Crystal; Symmetry; System; Theory; Longest K–X distance (X = first-shell neighbor) [angstrom]; Strain along the (100) plane normal [%]
KCO2H; Cmcm; -2% biaxial strain in the (100) plane; HSE06 hybrid DFT; 3.516; 1.227